Q: What does LDA give for Ba1 Cd2 S3 (Immm)?
A: The unit cell volume (Z = 2) is 274.2 Å³.

Task: estimate the r2SCAN+rVV10 result for Cu1 I6 Mg2 (C2/m).
Answer: unit cell volume 585.4 Å³, number of formula units Z 2 and volume per atom 32.52 Å³

Task: estimate the PBEsol result for Br1 Ca4 Sb1 Te2 (Cccm).
Answer: unit cell volume (Z = 4) 979.5 Å³

Q: What does LDA give for Ga4Sb3As (P-43m)?
A: The unit cell volume is 210.9 Å³ and the number of formula units Z is 1.

Task: estimate the MACE-MPA-0 (machine-learned potential) result for TiNbRh4 (F-43m).
Answer: unit cell volume 372.1 Å³ and number of formula units Z 4

Task: estimate the HSE06 result for δ-AuSn (P63/mmc).
Answer: unit cell volume (4 atoms) 92.60 Å³

Q: What does r2SCAN+rVV10+SOC give for Mo4 S2 Se1 Te5 (Pm)?
A: The unit cell volume is 278.6 Å³ and the number of formula units Z is 1.

Q: What does optB88-vdW give for Ge1 H2 S1 (Cm)?
A: The unit cell volume (Z = 2) is 157.5 Å³.

Q: What does r2SCANh give for Ga23 Ir1 O48 Sn6 (Cm)?
A: The unit cell volume is 1792 Å³, the number of formula units Z is 2 and the volume per atom is 11.49 Å³.

Task: estimate the rev-vdW-DF2 result for PdS2Cl6 (P-1).
Answer: unit cell volume (Z = 1) 227.2 Å³

Q: What does PET-OMat-S+D3(BJ) (machine-learned potential) give for C1 Hf2 N4 (P-3m1)?
A: The unit cell volume is 85.31 Å³, the number of atoms in the cell is 7 and the volume per atom is 12.19 Å³.

Q: What does PET-MAD-S 1.6 (machine-learned potential) give for VPdAl2 (P4/mmm)?
A: The unit cell volume (Z = 1) is 56.79 Å³.

Q: What does r2SCANh give for As2 K4 Zn1 (R-3m)?
A: The unit cell volume (hexagonal axes, 21 atoms) is 765.0 Å³.

Task: estimate the r2SCAN result for CdSr2PtO5 (Immm).
Answer: unit cell volume 263.6 Å³, number of atoms in the cell 18 and volume per atom 14.64 Å³

Task: estimate the PBEsol result for Al1 F6 Y1 (P4/mmm).
Answer: unit cell volume (Z = 1) 128.2 Å³

Task: estimate the r2SCAN result for Cu1 Fe1 Ti4 (P4/mmm).
Answer: unit cell volume (Z = 1) 87.84 Å³

Task: estimate the LDA result for B3 N1 P2 (Cmcm).
Answer: unit cell volume (24 atoms) 307.1 Å³

Task: estimate the r2SCAN result for La1 O4 Sr1 Y1 (Pnma).
Answer: unit cell volume 434.3 Å³, number of atoms in the cell 28 and volume per atom 15.51 Å³

Q: What does MACE-MPA-0 (machine-learned potential) give for Bi2SO6 (C2/c)?
A: The unit cell volume is 473.0 Å³ and the number of atoms in the cell is 36.

Q: What does r2SCAN give for Ge1 Pd1 Pt1 (P63mc)?
A: The unit cell volume (Z = 2) is 95.90 Å³ and the volume per atom is 15.98 Å³.

Q: What does vdW-DF3-opt2 give for Bi1 Br2 Sb1 Te2 (Pm)?
A: The unit cell volume (Z = 1) is 202.5 Å³.

Task: estimate the PET-OMat-S (machine-learned potential) result for MgSc2Se4 spinel.
Answer: unit cell volume 1420 Å³, number of formula units Z 8 and volume per atom 25.36 Å³

Task: estimate the rev-vdW-DF2 result for S2 Sb1 Sc1 (P1).
Answer: unit cell volume (8 atoms) 199.5 Å³

Task: estimate the PBE result for SiGe5P8 (Pm).
Answer: unit cell volume 333.6 Å³ and number of atoms in the cell 14

Task: estimate the r2SCAN result for Au1 Bi1 In3 (R3m).
Answer: unit cell volume (hexagonal axes, 15 atoms) 451.9 Å³ and volume per atom 30.13 Å³

Q: What does r2SCAN+rVV10 give for graphite (C) (P63/mmc)?
A: The unit cell volume (4 atoms) is 34.77 Å³.

Q: What does PBE give for PbSeO3 (Cc)?
A: The unit cell volume (20 atoms) is 362.4 Å³.

Task: estimate the PBEsol result for coloradoite (HgTe).
Answer: unit cell volume 275.9 Å³ and number of formula units Z 4

Task: estimate the LDA result for In1 N2 Sc1 (C2/m).
Answer: unit cell volume 186.5 Å³ and number of atoms in the cell 16

Q: What does PBEsol give for O5 Ta1 W1 (C2/c)?
A: The unit cell volume (28 atoms) is 447.1 Å³.

Q: What does PBEsol give for S3 Sc1 Y1 (Cmcm)?
A: The unit cell volume (Z = 4) is 398.6 Å³ and the volume per atom is 19.93 Å³.

Task: estimate the r2SCAN result for S3 Sr1 (Aea2).
Answer: unit cell volume (Z = 4) 402.7 Å³